DFT results

Calculations on K3Nb5O10 [C2] with PBEsol yield a unit-cell volume (36 atoms) of 497.9 Å³ and a volume per atom of 13.83 Å³.

Calculations on rhombohedral In2PSb [R3m] with vdW-DF-cx yield a unit-cell volume (hexagonal axes) of 367.3 Å³ and a number of atoms in the cell of 12.

With r2SCAN+D3, we obtain for Lu2(CN2)3 [R32] a unit-cell volume (hexagonal axes, Z = 3) of 495.3 Å³.

Calculations on hexagonal SrAg5 [P6/mmm] with WC yield a unit-cell volume (Z = 1) of 126.8 Å³ and a volume per atom of 21.14 Å³.

With r2SCAN, we obtain for Zr3BN5 [Pbam] a unit-cell volume of 425.2 Å³ and a number of formula units Z of 4.

With r2SCAN, we obtain for orthorhombic Cd4STe3 [Pmm2] a unit-cell volume (8 atoms) of 260.1 Å³.

Calculations on CaAg3Al2 [Cmmm] with r2SCAN yield a unit-cell volume of 234.2 Å³, a number of atoms in the cell of 12 and a volume per atom of 19.51 Å³.

Calculations on Sn2ZnO3 [Immm] with PBE yield a unit-cell volume (12 atoms) of 193.0 Å³.

With r2SCAN, we obtain for cubic Bi4Ir6O19 [I23] a unit-cell volume of 727.9 Å³ and a number of atoms in the cell of 58.

Calculations on cubic zinc hexafluorozirconate (ZnZrF6) [Fm-3m] with r2SCAN+rVV10 yield a unit-cell volume of 518.5 Å³ and a number of formula units Z of 4.

With PBEsol, we obtain for KSbTe2 [C2/c] a unit-cell volume (Z = 4) of 613.0 Å³.

Calculations on Sn2Si3Ge3 [Pm] with PET-OMAD-S (machine-learned potential) yield a unit-cell volume of 195.0 Å³, a number of formula units Z of 1 and a volume per atom of 24.38 Å³.

With PBEsol, we obtain for rhombohedral Mg4SnSeTe4 [R3m] a unit-cell volume (hexagonal axes, Z = 3) of 776.0 Å³.

With mBEEF, we obtain for tetragonal Zr2Ge [I4/mcm] a unit-cell volume (12 atoms) of 236.0 Å³.

With r2SCAN, we obtain for monoclinic Ce4O4Se3 [C2/m] a unit-cell volume (22 atoms) of 441.8 Å³.

With PBEsol+U, we obtain for orthorhombic SmRh2Si2 [Fmmm] (remark: doubtful: the run may have ended in a false, metastable or unconverged electronic or spin state) a unit-cell volume of 341.5 Å³ and a number of atoms in the cell of 20.

Calculations on orthorhombic La5Co5Ga [Cmcm] with r2SCAN yield a unit-cell volume (Z = 4) of 963.2 Å³.

With PET-MAD-S 1.6 (machine-learned potential), we obtain for orthorhombic InAl5As6 [Pmm2] a unit-cell volume (Z = 1) of 285.0 Å³.

With LDA, we obtain for rhombohedral GaAlN2 [R-3m] a unit-cell volume (hexagonal axes) of 209.3 Å³ and a number of atoms in the cell of 24.

Calculations on tetragonal SrCa2Zn3 [P4/mmm] with PBEsol yield a unit-cell volume (Z = 1) of 150.0 Å³.

Calculations on ErNi2B [Pnma] with r2SCAN yield a unit-cell volume of 197.9 Å³, a number of atoms in the cell of 16 and a volume per atom of 12.37 Å³.

With r2SCAN+U+rVV10, we obtain for monoclinic Fe2OBr4 [C2/m] a unit-cell volume (Z = 2) of 343.8 Å³ and a volume per atom of 24.56 Å³.

Calculations on CoNi5Cu4 [P4/mmm] with PBEsol yield a unit-cell volume of 107.1 Å³ and a number of atoms in the cell of 10.

With HSE06, we obtain for trigonal YTlGeBr6 [P312] a unit-cell volume of 336.8 Å³, a number of formula units Z of 1 and a volume per atom of 37.42 Å³.